We ran r2SCAN with hybrid band edges on amorphous Ta0.7Ca0.3O2.05 on monolayer WS2 (remark: a learned potential made the glass; this method failed its lab check) and found that its conduction band offset (Ta0.7Ca0.3O2.05 relative to WS2) is 1.362 eV and its valence band offset (hole barrier) is 2.572 eV.